Computed values

r2SCAN with spin-orbit coupling gives ordered Hg0.5Cd0.5Te [R3m] (temperature: 300, doping: 20) a conductivity mass with 10²⁰ holes per cm³ at 300 K of 0.60 mₑ, a peak power factor with holes at 300 K for 10 fs of 4.5 μW/(cm K²) and a peak power factor with holes at 300 K for 10 fs along the best axis of 4.6 μW/(cm K²).